DFT results

KAu(IO₃)₄ in P1, at 300 K by DFT (r2SCAN) → lattice thermal conductivity within one 100 nm grain (a) 0.38 W/(m K), lattice thermal conductivity within one 100 nm grain (b) 0.70 W/(m K), lattice thermal conductivity within one 100 nm grain (c) 0.96 W/(m K)
Sr4AlSn3 in Pmm2 by DFT (r2SCAN) → plasma frequency 2.06 eV, rms Fermi velocity 4.47 ×10⁵ m/s, resistivity times mean free path 56.3 ×10⁻¹⁶ Ω m², lowest plasma frequency 0.55 eV, highest plasma frequency 3.01 eV, resistivity times mean free path along best axis 27.9 ×10⁻¹⁶ Ω m²
SnI₄ in P4̄3m by rev-vdW-DF2 → lowest optical phonon at the zone centre (negative if imaginary) 40.42 cm⁻¹
amorphous Ge39Sb28Se20Te13 by r2SCAN+rVV10 (remark: a learned potential made the glass) → density 5.387 g/cm³, Young's modulus 32.944 GPa, mean coordination 3.120, mean bond length 2.631 Å, formation energy 0.025 eV/atom
wurtzite-stannite Cu₂HgGeS₄, neutral V_Ge defect, Ge-rich by DFT (r2SCAN) → unrelaxed formation energy 3.81 eV, change of net moment 1.9 μB
Ga₃AsTeSe₂ in Cm, p-type conduction by r2SCAN + SOC (remark: The undoped crystal's own electrons and holes change the coefficient by 10 μV/K or more up to 10¹⁸ per cm³ at 600 K and up to 10¹⁹ at 900 K, and the second set's often at heavier doping and lower temperature too. Those values, of which some even have their sign reversed, hang on the gap, and on giving electrons and holes the same relaxation time. r2SCAN usually makes a gap too narrow. HSE06 gives these bands a gap of 0.85 eV) → Seebeck coefficient at 300 K (doping 1e+18 per cm³) 455 μV/K, Seebeck coefficient at 300 K (doping 1e+19 per cm³) 264 μV/K, Seebeck coefficient at 300 K (doping 1e+20 per cm³) 110 μV/K, Seebeck coefficient at 300 K (doping 1e+21 per cm³) 26 μV/K
Zr₂Co₃Sn₂ in Pn3̄m by DFT (r2SCAN) (remark: the magnetic order is undecided) → largest atomic moment 1.17 μB, magnetisation 0.27 T, size of the spin polarisation at Fermi level 18 %, lead of parallel spins over the best other order 1 meV per magnetic atom
Gd4OsCl4 in C2/c by r2SCAN+rVV10 shifted to the HSE06 gap → refractive index at long wavelengths 2.97, electronic permittivity 8.80, refractive index at 589 nm 3.49, birefringence at long wavelengths 0.216, birefringence at 589 nm 0.818, onset of direct absorption at 1 per μm 1.16 eV